When ZnGeTeO6 in P312 is calculated with r2SCAN, the electron Fröhlich coupling constant is 1.49, the e⁻ polaron binding energy is 92 meV, the e⁻ polaron eff. mass is 0.38 m_e, the Fröhlich polaron coupling constant for holes is 6.19 and the average LO phonon energy is 61 meV.
When Cs2GeP4O13 in P-1, #2 is calculated with r2SCAN, the electron Fröhlich coupling constant is 4.37, the e⁻ polaron binding energy is 191 meV, the e⁻ polaron eff. mass is 2.3 m_e and the average LO phonon energy is 41 meV.
When LaCu2InO4 in P-3m1, #164 is calculated with r2SCAN, the electron Fröhlich coupling constant is 1.33, the e⁻ polaron binding energy is 64 meV, the e⁻ polaron eff. mass is 0.65 m_e and the average LO phonon energy is 47 meV.
We ran r²SCAN+U+rVV10 and r²SCAN+U on K2Mo2O5(C2O4)2·2H2O in P21/c and found that its electron Fröhlich coupling constant is 16.7 and its average LO phonon energy is 47 meV.
We ran r2SCAN on β-calcium nitride and found that its electron Fröhlich coupling constant is 0.835, its e⁻ polaron binding energy is 52 meV, its e⁻ polaron eff. mass is 0.34 m_e, its Fröhlich polaron coupling constant for holes is 2.53, its E_b (hole polaron) is 159 meV and its hole polaron effective mass is 4.8 m_e.
We ran r²SCAN+rVV10 and r²SCAN on Sr5Al2As6 in Pbam, #55 and found that its electron Fröhlich coupling constant is 0.732, its e⁻ polaron binding energy is 18 meV, its e⁻ polaron eff. mass is 0.42 m_e, its Fröhlich polaron coupling constant for holes is 1.13, its E_b (hole polaron) is 27 meV and its hole polaron effective mass is 0.80 m_e.
When Cu2BeGeS4 in I-42m, #121 is calculated with r2SCAN, the electron Fröhlich coupling constant is 0.296, the e⁻ polaron binding energy is 15 meV, the e⁻ polaron eff. mass is 0.46 m_e, the Fröhlich polaron coupling constant for holes is 0.379, the E_b (hole polaron) is 19 meV and the hole polaron effective mass is 0.74 m_e.
We ran r2SCAN on thallium zinc phosphate (TlZnPO4) in P2_1, #4 and found that its electron Fröhlich coupling constant is 4.32, its e⁻ polaron binding energy is 149 meV, its e⁻ polaron eff. mass is 2.0 m_e, its Fröhlich polaron coupling constant for holes is 12.5 and its average LO phonon energy is 32 meV.
We ran r2SCAN on Ca2ZrSnN4 in P2/m, #10 and found that its electron Fröhlich coupling constant is 1.16, its e⁻ polaron binding energy is 76 meV, its e⁻ polaron eff. mass is 0.55 m_e, its Fröhlich polaron coupling constant for holes is 1.37, its E_b (hole polaron) is 91 meV and its average LO phonon energy is 65 meV.
We ran r²SCAN+rVV10 and r²SCAN on Ba2MgSnS5 in Cmc2_1, #36 and found that its electron Fröhlich coupling constant is 1.22, its e⁻ polaron binding energy is 36 meV, its e⁻ polaron eff. mass is 0.35 m_e, its Fröhlich polaron coupling constant for holes is 3.15 and its E_b (hole polaron) is 96 meV.
When Ca2Pd3O8 in C2/m, #12 is calculated with r2SCAN, the electron Fröhlich coupling constant is 1.62, the e⁻ polaron binding energy is 99 meV, the e⁻ polaron eff. mass is 2.8 m_e and the average LO phonon energy is 60 meV.
When MgAl2Se4 in I-4, #82 is calculated with r²SCAN+rVV10 and r²SCAN, the electron Fröhlich coupling constant is 0.705, the e⁻ polaron binding energy is 30 meV and the average LO phonon energy is 42 meV.
We ran r²SCAN+rVV10 and r²SCAN on La2SeS2 in Immm, #71 and found that its electron Fröhlich coupling constant is 2.06, its e⁻ polaron binding energy is 69 meV, its e⁻ polaron eff. mass is 1.1 m_e, its Fröhlich polaron coupling constant for holes is 2.39, its E_b (hole polaron) is 79 meV and its average LO phonon energy is 33 meV.
We ran r2SCAN on YS2 in P21/c and found that its electron Fröhlich coupling constant is 0.889, its e⁻ polaron binding energy is 30 meV, its e⁻ polaron eff. mass is 0.46 m_e, its Fröhlich polaron coupling constant for holes is 1.13, its E_b (hole polaron) is 39 meV and its hole polaron effective mass is 0.58 m_e.
We ran r2SCAN on Li3Zn2SbO6 in C2/m, #12 and found that its electron Fröhlich coupling constant is 2.14, its e⁻ polaron binding energy is 151 meV, its e⁻ polaron eff. mass is 0.65 m_e and its average LO phonon energy is 68 meV.
When Ba2LaGaS5 in P-1, #2 is calculated with r²SCAN+rVV10 and r²SCAN, the electron Fröhlich coupling constant is 2.20, the e⁻ polaron binding energy is 69 meV, the e⁻ polaron eff. mass is 1.1 m_e, the Fröhlich polaron coupling constant for holes is 3.09, the E_b (hole polaron) is 99 meV and the average LO phonon energy is 31 meV.
When lithium closo-decaborate (Li2B10H10) in P6_422, #181 is calculated with r2SCAN, the electron Fröhlich coupling constant is 3.56, the e⁻ polaron binding energy is 156 meV and the average LO phonon energy is 42 meV.
When Y3AgO6 in P-1, #2 is calculated with r2SCAN, the electron Fröhlich coupling constant is 2.90, the e⁻ polaron binding energy is 178 meV, the e⁻ polaron eff. mass is 3.4 m_e and the average LO phonon energy is 59 meV.
We ran r2SCAN on SmScO3 in Pnma and found that its electron Fröhlich coupling constant is 4.12, its e⁻ polaron binding energy is 311 meV, its Fröhlich polaron coupling constant for holes is 3.47, its E_b (hole polaron) is 261 meV and its average LO phonon energy is 71 meV.
We ran r2SCAN on MgPdPt2O6 in Cmmm, #65 and found that its electron Fröhlich coupling constant is 0.931, its e⁻ polaron binding energy is 42 meV, its Fröhlich polaron coupling constant for holes is 1.07, its E_b (hole polaron) is 47 meV and its average LO phonon energy is 45 meV.
When hexagonal lithium peroxide in P6_3/mmc, #194 is calculated with r2SCAN, the electron Fröhlich coupling constant is 3.54, the e⁻ polaron binding energy is 275 meV, the Fröhlich polaron coupling constant for holes is 7.45 and the average LO phonon energy is 72 meV.
We ran r²SCAN+rVV10 and r²SCAN on HgC4N3H5Cl2 in P2_1/m, #11 and found that its electron Fröhlich coupling constant is 4.34, its e⁻ polaron binding energy is 95 meV, its e⁻ polaron eff. mass is 3.2 m_e, its Fröhlich polaron coupling constant for holes is 5.52 and its average LO phonon energy is 21 meV.
When Tl2HfSe3 in P2_1/m, #11 is calculated with r²SCAN+rVV10 and r²SCAN, the electron Fröhlich coupling constant is 1.65, the e⁻ polaron binding energy is 31 meV, the e⁻ polaron eff. mass is 0.90 m_e, the Fröhlich polaron coupling constant for holes is 1.17, the E_b (hole polaron) is 23 meV and the hole polaron effective mass is 0.41 m_e.
We ran r2SCAN on NaErSe2 in R-3m, #166 and found that its electron Fröhlich coupling constant is 1.85, its e⁻ polaron binding energy is 50 meV, its e⁻ polaron eff. mass is 0.75 m_e, its Fröhlich polaron coupling constant for holes is 2.04, its E_b (hole polaron) is 56 meV and its hole polaron effective mass is 1.1 m_e.
When BaTiTeO6 in P312, #149 is calculated with r2SCAN, the electron Fröhlich coupling constant is 3.22, the e⁻ polaron binding energy is 187 meV, the e⁻ polaron eff. mass is 1.9 m_e and the average LO phonon energy is 58 meV.
We ran r²SCAN+rVV10 and r²SCAN on GeAsP in C2, #5 and found that its electron Fröhlich coupling constant is 0.119, its e⁻ polaron binding energy is 3.7 meV, its e⁻ polaron eff. mass is 0.44 m_e and its average LO phonon energy is 31 meV.
When KSb2(PO4)(SO4)2 in P-1 is calculated with r2SCAN, the electron Fröhlich coupling constant is 7.59 and the average LO phonon energy is 47 meV.
We ran r2SCAN on BaMgTe2O7 in Ama2, #40 and found that its electron Fröhlich coupling constant is 3.80, its e⁻ polaron binding energy is 204 meV, its Fröhlich polaron coupling constant for holes is 5.52 and its average LO phonon energy is 51 meV.
When Ca2(CN2)F2 in P-3m1, #164 is calculated with r2SCAN, the electron Fröhlich coupling constant is 3.03, the e⁻ polaron binding energy is 184 meV, the e⁻ polaron eff. mass is 1.3 m_e, the Fröhlich polaron coupling constant for holes is 10.2 and the average LO phonon energy is 58 meV.
We ran r2SCAN on La2W2O9 in P-1 and found that its electron Fröhlich coupling constant is 5.85, its Fröhlich polaron coupling constant for holes is 5.40, its E_b (hole polaron) is 342 meV and its average LO phonon energy is 58 meV.
When Sr3Sc2Bi4 in C2/m, #12 is calculated with r²SCAN+rVV10 and r²SCAN, the electron Fröhlich coupling constant is 1.13, the e⁻ polaron binding energy is 18 meV, the e⁻ polaron eff. mass is 1.8 m_e and the average LO phonon energy is 16 meV.
We ran r2SCAN on ErBi2O4Cl in P4/mmm, #123 and found that its electron Fröhlich coupling constant is 1.45, its e⁻ polaron binding energy is 70 meV, its e⁻ polaron eff. mass is 0.37 m_e, its Fröhlich polaron coupling constant for holes is 2.86, its E_b (hole polaron) is 142 meV and its hole polaron effective mass is 2.0 m_e.